Calculated properties

compound & symmetry & case & theory & result & measured \\
\hline
ordered Zr$_{0.5}$Ti$_{0.5}$ & Amm2 & - & r2SCAN & convex hull distance ΔE$_{hull}$ 45 meV per atom; crystal binding energy relative to isolated atoms 5.14 eV atom⁻¹; density of states at the Fermi energy 0.82 per eV per atom; Sommerfeld constant without mass enhancement 1.93 mJ/(mol K²); mass density 5.66 g/cc & - \\
Ir-Rh compound Ir$_{4}$Rh & I4/m & - & PBEsol+DMFT & electronic specific heat coefficient C$_{el}$/T 12.565 mJ/(mol K²) & - \\
ordered Mg$_{0.2}$Cd$_{0.8}$Se & I-4 & - & r2SCAN+rVV10 & vibrational contribution to the entropy at 50 K 15.4 J/(mol K); vibrational contribution to the entropy at 100 K 34.8 J/(mol K); vibrational contribution to the entropy at 200 K 63.2 J/(mol K); vibrational contribution to the entropy at 298 K 81.8 J/(mol K); vibrational contribution to the entropy at 600 K 115.8 J/(mol K); vibrational contribution to the entropy at 1000 K 141.0 J/(mol K) & - \\
Y-Pd-Pt compound Y$_{2}$Pd$_{9}$Pt & P4/mmm & - & r2SCAN & convex hull distance ΔE$_{hull}$ 38 meV per atom; crystal binding energy relative to isolated atoms 4.81 eV atom⁻¹; density of states at the Fermi energy 0.70 per eV per atom; Sommerfeld constant without mass enhancement 19.8 mJ/(mol K²); mass density 11.2 g/cc; formation energy with SOC -0.578 eV atom⁻¹ & - \\
Ti2VAl & Cmcm & - & r2SCAN & convex hull distance ΔE$_{hull}$ 3 meV per atom; crystal binding energy relative to isolated atoms 4.69 eV atom⁻¹; density of states at the Fermi energy 0.56 per eV per atom; Sommerfeld constant without mass enhancement 5.28 mJ/(mol K²); mass density 4.49 g/cc & - \\
cobalt platinum selenide CoPtSe$_{4}$ & P2/m & ε_[010] = -3%, uniaxial & PBEsol+DMFT & electronic specific heat coefficient C$_{el}$/T 5.010 mJ/(mol K²) & - \\
HfNb2Zn & P4/mmm & - & r2SCAN & convex hull distance ΔE$_{hull}$ 81 meV per atom; crystal binding energy relative to isolated atoms 5.22 eV atom⁻¹; density of states at the Fermi energy 0.73 per eV per atom; Sommerfeld constant without mass enhancement 6.84 mJ/(mol K²); mass density 9.98 g/cc; formation energy with SOC -0.045 eV atom⁻¹ & - \\
V-Zn-Cd-In compound VZnCd$_{2}$In$_{3}$ & C2/m & - & PBEsol+DMFT & electronic specific heat coefficient C$_{el}$/T 8.526 mJ/(mol K²) & - \\
NiAu$_{2}$(NH$_{3}$)$_{2}$(CN)$_{4}$ & C2/c & - & r2SCAN+rVV10 & vibrational contribution to the entropy at 50 K 55 J/(mol K); vibrational contribution to the entropy at 100 K 131 J/(mol K); vibrational contribution to the entropy at 200 K 264 J/(mol K); vibrational contribution to the entropy at 298 K 369 J/(mol K); vibrational contribution to the entropy at 600 K 591 J/(mol K); vibrational contribution to the entropy at 1000 K 781 J/(mol K) & - \\
La$_{3}$PSe$_{2}$ & C2/c & - & r2SCAN+rVV10 & convex hull distance ΔE$_{hull}$ 6 meV per atom; crystal binding energy relative to isolated atoms 5.79 eV atom⁻¹; density of states at the Fermi energy 0.41 per eV per atom; Sommerfeld constant without mass enhancement 5.88 mJ/(mol K²); mass density 6.00 g/cc & - \\
TaWMoSi6 & Fmm2 & - & PBEsol+DMFT & electronic specific heat coefficient C$_{el}$/T 6.102 mJ/(mol K²) & - \\
yttrium nickel phosphide YNiP$_{2}$ & P4/nmm & - & r2SCAN & convex hull distance ΔE$_{hull}$ 111 meV per atom; crystal binding energy relative to isolated atoms 4.96 eV atom⁻¹; density of states at the Fermi energy 0.71 per eV per atom; Sommerfeld constant without mass enhancement 6.72 mJ/(mol K²); mass density 5.29 g/cc & - \\
ytterbium cobalt germanide YbCoGe$_{2}$ & Cmcm & - & r2SCAN & vibrational contribution to the entropy at 50 K 20.0 J/(mol K); vibrational contribution to the entropy at 100 K 56.4 J/(mol K); vibrational contribution to the entropy at 200 K 111.6 J/(mol K); vibrational contribution to the entropy at 298 K 148.0 J/(mol K); vibrational contribution to the entropy at 600 K 215.6 J/(mol K); vibrational contribution to the entropy at 1000 K 266.4 J/(mol K) & - \\
La-Co-Al compound La$_{12}$Co$_{6}$Al & Im-3 & - & r2SCAN+DMFT at 600 K with a fixed double counting & magnetic-ion contribution to the states at the poorer edge of the DMFT gap (0 if there is no gap or a wide band sets it) 0.00 %; electronic heat capacity coefficient by DMFT 36.3 mJ/(mol K²) & - \\
Pt3Sn & - & - & r2SCAN & reaction volume change ΔV/V$_{0}$ (elements → compound) -11.2 %; enthalpy of formation from the elements -164.0 kJ/mol; E$_{hull}$ (compound itself excluded from the hull) -34.8 kJ/mol & - \\
Ti-Au compound Ti$_{3}$Au & P4/mmm & - & PBEsol+DMFT & electronic specific heat coefficient C$_{el}$/T 13.892 mJ/(mol K²) & - \\
Ru-Al compound Ru$_{3}$Al$_{5}$ & Cmm2 & - & PBEsol+DMFT & electronic specific heat coefficient C$_{el}$/T 6.440 mJ/(mol K²) & - \\
Rb-Au-In compound RbAu$_{2}$In$_{2}$ & C2/m & - & r2SCAN & convex hull distance ΔE$_{hull}$ 9 meV per atom; crystal binding energy relative to isolated atoms 2.82 eV atom⁻¹; density of states at the Fermi energy 0.33 per eV per atom; Sommerfeld constant without mass enhancement 3.95 mJ/(mol K²); mass density 8.50 g/cc; formation energy with SOC -0.339 eV atom⁻¹ & - \\
Nb-Co compound NbCo$_{5}$ & F-43m & pressurized to 6 GPa & PBEsol+DMFT & electronic specific heat coefficient C$_{el}$/T 100.14 mJ/(mol K²) & - \\
lanthanum iridium telluride La$_{4}$Ir$_{2}$Te & R-3m & - & r2SCAN+rVV10 & convex hull distance ΔE$_{hull}$ 25 meV per atom; crystal binding energy relative to isolated atoms 5.96 eV atom⁻¹; density of states at the Fermi energy 0.37 per eV per atom; Sommerfeld constant without mass enhancement 6.02 mJ/(mol K²); mass density 8.09 g/cc; formation energy with SOC -0.985 eV atom⁻¹ & - \\
CaIn2S4 & Cccm & - & r2SCAN & vibrational contribution to the entropy at 50 K 30.1 J/(mol K); vibrational contribution to the entropy at 100 K 83.3 J/(mol K); vibrational contribution to the entropy at 200 K 170.8 J/(mol K); vibrational contribution to the entropy at 298 K 232.4 J/(mol K); vibrational contribution to the entropy at 600 K 349.3 J/(mol K); vibrational contribution to the entropy at 1000 K 437.5 J/(mol K) & - \\
Ba-Ca-Ni compound BaCaNi & P2$_{1}$/m & uniaxial ε_[100] = +2%, ε$_{⊥}$ = 0 & PBEsol+DMFT & electronic specific heat coefficient C$_{el}$/T 4.110 mJ/(mol K²) & - \\
Ti-Sn compound Ti$_{3}$Sn & Pm-3n & - & PBEsol+DMFT & electronic specific heat coefficient C$_{el}$/T 20.080 mJ/(mol K²) & - \\
D022 VPt3 & I4/mmm & - & PBEsol+DMFT & electronic specific heat coefficient C$_{el}$/T 16.980 mJ/(mol K²) & - \\
Na2Au & I4/mcm & - & r2SCAN & convex hull distance ΔE$_{hull}$ 0.0 meV per atom; crystal binding energy relative to isolated atoms 2.14 eV atom⁻¹; density of states at the Fermi energy 0.29 per eV per atom; Sommerfeld constant without mass enhancement 2.04 mJ/(mol K²); mass density 5.40 g/cc; formation energy with SOC -0.279 eV atom⁻¹ & - \\
Ti2In5 & P4/mbm & - & PBEsol+DMFT & electronic specific heat coefficient C$_{el}$/T 15.316 mJ/(mol K²) & - \\
gadolinium nickel germanide GdNiGe$_{2}$ & Cmcm & - & r2SCAN & convex hull distance ΔE$_{hull}$ 0.0 meV per atom; crystal binding energy relative to isolated atoms 4.85 eV atom⁻¹; density of states at the Fermi energy 0.40 per eV per atom; Sommerfeld constant without mass enhancement 3.76 mJ/(mol K²); mass density 8.41 g/cc & - \\
hexavanadium tridecaoxide (V6O13) & Cm & - & r2SCAN+U & convex hull distance ΔE$_{hull}$ 0.0 meV per atom; density of states at the Fermi energy 0.06 per eV per atom; Sommerfeld constant without mass enhancement 2.9 mJ/(mol K²); mass density 3.92 g/cc & V6O13 (C2/m): density = 3.91 g/cm³ \\
Co-Ir compound Co$_{2}$Ir & C2/m & - & r2SCAN & convex hull distance ΔE$_{hull}$ 19 meV per atom; crystal binding energy relative to isolated atoms 5.51 eV atom⁻¹; density of states at the Fermi energy 0.67 per eV per atom; Sommerfeld constant without mass enhancement 4.71 mJ/(mol K²); mass density 14.12 g/cc; formation energy with SOC 0.016 eV atom⁻¹ & - \\
osmium ruthenium selenide OsRu$_{3}$Se$_{8}$ & R-3 & - & PET-OMAD-S (machine-learned potential) & average linear CTE at 300 K 8.078 ppm/K; thermodynamic Grüneisen parameter γ$_{th}$ at 300 K 1.629; isobaric heat capacity at 300 K 278.9 J/(mol K); entropy at 298.15 K 333.0 J/(mol K) & - \\
iron monoboride (FeB) & Cmcm & - & r2SCAN & convex hull distance ΔE$_{hull}$ 0.0 meV per atom; crystal binding energy relative to isolated atoms 5.69 eV atom⁻¹; density of states at the Fermi energy 0.46 per eV per atom; Sommerfeld constant without mass enhancement 2.18 mJ/(mol K²); mass density 6.87 g/cc & FeB (Pnma): Sommerfeld coefficient = 10.33 mJ/(mol K²), density = 6.75 g/cm³ \\
Ca-Pt-Cu compound Ca$_{2}$Pt$_{3}$Cu & P6$_{3}$/mmc & - & r2SCAN & convex hull distance ΔE$_{hull}$ 25 meV per atom; crystal binding energy relative to isolated atoms 5.05 eV atom⁻¹; density of states at the Fermi energy 0.44 per eV per atom; Sommerfeld constant without mass enhancement 6.24 mJ/(mol K²); mass density 11.14 g/cc; formation energy with SOC -0.843 eV atom⁻¹ & - \\